Task: estimate the GGA-PBEsol result for orthorhombic C2 Ca1 Rh2 (space group Fddd, no. 70).
Answer: bulk modulus 187 GPa